Simulation summary

| Compound | Symmetry | Functional | Remark | Result |
|---|---|---|---|---|
| Zr2InAl | P4/mmm | PET-OMAD-S (machine-learned potential) | - | unit cell volume 79.89 Å³; number of atoms in the cell 4 |
| Lu2SnCl2 | P-3m1 | rev-vdW-DF2 | - | unit cell volume 132.7 Å³; number of formula units Z 1 |
| Na3LiC2O6 | P-6m2 | PBEsol | - | conventional cell volume (12 atoms) 145.0 Å³ |
| Sn2SSe | R-3m | PBE | - | conventional cell volume (hexagonal axes) 316.6 Å³; number of atoms in the cell 12 |
| face-centered cubic Co | - | r2SCAN+rVV10 | - | cell volume (4 atoms) 42.85 Å³ |
| 1T-TiTe2 | - | vdW-DF-cx | - | volume of the conventional unit cell (Z = 1) 77.19 Å³ |
| SrAg2S2 | I4_1/amd | HSE06 | - | unit cell volume (Z = 4) 486.0 Å³ |
| Cs2AuBi | Cmcm | WC | - | unit cell volume 658.3 Å³; number of formula units Z 4 |
| 2H β-CuCNS | - | PET-OMat-S (machine-learned potential) | - | cell volume V 140.1 Å³; number of atoms in the cell 8 |
| TiWAs2 | Imm2 | optB88-vdW | - | unit cell volume 135.0 Å³; number of atoms in the cell 8 |
| Na3PS2Se2 | Fmm2 | LDA | - | conventional cell volume 677.0 Å³; number of formula units Z 4 |
| RbNaSnF6 | Pbcn | r2SCAN+rVV10 | - | unit cell volume 1122 Å³; number of formula units Z 8; volume per atom 15.58 Å³ |
| LaPt | Cmcm | r2SCAN | - | unit cell volume (8 atoms) 202.4 Å³ |
| CuAu-type NaBi | - | PBE | - | volume of the conventional unit cell 58.03 Å³; number of formula units Z 1 |
| SnGeSi2O8 | Immm | PBE+D3 | - | cell volume 231.2 Å³; number of atoms in the cell 24 |
| In2GaBP4 | Amm2 | PBEsol | - | volume of the conventional unit cell 640.6 Å³; number of atoms in the cell 32 |
| PtSc2ZrO6 | Cm | r2SCAN | - | cell volume 240.4 Å³; number of atoms in the cell 20 |
| K2C4O2S2·2H2O | P2_1/c | r2SCAN+rVV10 | - | unit-cell volume 447.4 Å³; number of formula units Z 2 |
| Ba4BiAsSb2O12 | I4/mmm | PBEsol | - | volume of the unit cell (40 atoms) 589.1 Å³ |
| InY2Pd3 | P4/mmm | OFR2 | - | volume of the unit cell (Z = 1) 118.3 Å³; volume per atom 19.72 Å³ |
| wolframite NiWO4 | - | PBEsol | not the ground state | cell volume V 124.7 Å³; number of atoms in the cell 12; volume per atom 10.39 Å³ |
| SiGe | Pm | PBE | - | cell volume V 176.5 Å³; number of formula units Z 4 |
| Cs2Pd(BrO3)6 | R-3 | r2SCAN | - | cell volume V (hexagonal axes) 1393 Å³; number of atoms in the cell 81 |
| Ti2TaMoAl12 | P4/mmm | PBEsol | - | unit cell volume 246.0 Å³; number of formula units Z 1 |
| TiCoPtAl | F-43m | r2SCAN | - | unit-cell volume (Z = 4) 223.4 Å³ |
| Cs2CaBr4 | P4/mmm | r2SCAN+rVV10 | - | volume of the conventional unit cell (14 atoms) 570.5 Å³ |
| MgTaPt2 | P4/mmm | SCAN+rVV10 | - | unit cell volume 60.85 Å³; number of formula units Z 1 |
| IrRuNiSi3 | Pm | r2SCAN | - | unit cell volume (12 atoms) 152.2 Å³; volume per atom 12.68 Å³ |
| GaB4NP4 | R3m | SCAN+rVV10 | - | cell volume V (hexagonal axes, 30 atoms) 355.3 Å³ |
| Y2ZnAl | P4/mmm | r2SCAN | - | cell volume (Z = 1) 92.11 Å³ |
| CdInAsS | R3m | r2SCAN+rVV10 | - | conventional cell volume (hexagonal axes, 12 atoms) 319.8 Å³ |
| GaS | Fm-3m | PET-MAD-S 1.6 (machine-learned potential) | - | cell volume (8 atoms) 140.4 Å³; volume per atom 17.56 Å³ |